* BiNbO4 [I41/a]: r²SCAN Fröhlich α (electrons) 3.07, polaron binding energy for electrons 177 meV, polaronic electron mass 3.1 m_0, hole polaron coupling constant (Froehlich alpha) 3.13, polaronic binding energy of a hole 182 meV